According to PBEsol+DMFT, BRu3Ta [Pm-3m] has a Sommerfeld coefficient γ of 3.745 mJ/(mol K²).

According to PBEsol+DMFT, Mo2NiPtSi2 [F-43m] has a Sommerfeld coefficient γ of 28.608 mJ/(mol K²).

At the PBEsol+DMFT level, CuPdZn [I4mm] (at the lattice parameters of PdAuZn) shows a Sommerfeld coefficient γ of 2.223 mJ/(mol K²).

At the PBEsol+DMFT level, CoNi10Rh [I4/mmm] shows a Sommerfeld coefficient γ of 205.7 mJ/(mol K²).